Computed values

1. BrCl3Se [Cc, monoclinic]: r2SCAN+rVV10 electrons per atom (filled shells, Se 4p) 3.0, electrons per atom (filled shells, Br 4p) 5.1, band centre from the valence band top (filled shells, Br 4p) -1.43 eV, electrons per atom (filled shells, Cl 3p) 5.3, band centre from the valence band top (filled shells, Cl 3p) -1.76 eV
2. ClMnSbSe2 [C2/m, monoclinic]: r2SCAN+rVV10 electrons per atom (filled shells, Mn 3d) 5.3, band centre from the valence band top (filled shells, Mn 3d) -2.82 eV, electrons per atom (filled shells, Sb 5s) 1.9, band centre from the valence band top (filled shells, Sb 5s) -8.52 eV, electrons per atom (filled shells, Sb 5p) 2.4, electrons per atom (filled shells, Se 4p) 4.6